Simulation summary

When Ca2PdO4 (space group Pbam) is calculated with r²SCAN, the average QTAIM atomic volume of Ca is 11.5 Å^3, the average QTAIM atomic volume of Pd is 11.7 Å^3 and the average QTAIM atomic volume of O is 13.0 Å^3.

We ran r²SCAN on Cl1 F2 N3 Sr6 (space group P-3m1) and found that its average QTAIM atomic volume of Sr is 18.7 Å^3, its average QTAIM atomic volume of N is 21.6 Å^3, its average QTAIM atomic volume of Cl is 30.7 Å^3 and its average QTAIM atomic volume of F is 17.2 Å^3.

We ran r²SCAN+rVV10 on C2H2N10Rb2 (space group P21/c) and found that its average QTAIM atomic volume of Rb is 26.4 Å^3, its average QTAIM atomic volume of C is 5.2 Å^3, its average QTAIM atomic volume of N is 13.2 Å^3 and its average QTAIM atomic volume of H is 3.4 Å^3.

We ran r²SCAN on Ba1 Cu1 In4 (space group Pmma) and found that its average QTAIM atomic volume of Ba is 30.1 Å^3, its average QTAIM atomic volume of Cu is 17.6 Å^3 and its average QTAIM atomic volume of In is 28.0 Å^3.

We ran r²SCAN+rVV10 on C13H15N3S (space group Cc) and found that its average QTAIM atomic volume of C is 10.1 Å^3, its average QTAIM atomic volume of H is 6.3 Å^3, its average QTAIM atomic volume of N is 12.5 Å^3 and its average QTAIM atomic volume of S is 25.9 Å^3.

When Pt2 Y1 Zn1 (space group Pnma) is calculated with r²SCAN, the average QTAIM atomic volume of Y is 14.4 Å^3, the average QTAIM atomic volume of Pt is 22.8 Å^3 and the average QTAIM atomic volume of Zn is 11.8 Å^3.

We ran r²SCAN on Pb2As2O5 (space group P21/c) and found that its average QTAIM atomic volume of Pb is 24.4 Å^3, its average QTAIM atomic volume of As is 18.1 Å^3 and its average QTAIM atomic volume of O is 14.9 Å^3.

We ran r²SCAN on Be1 Na4 P2 (space group R-3m) and found that its average QTAIM atomic volume of Na is 11.0 Å^3, its average QTAIM atomic volume of Be is 4.4 Å^3 and its average QTAIM atomic volume of P is 57.2 Å^3.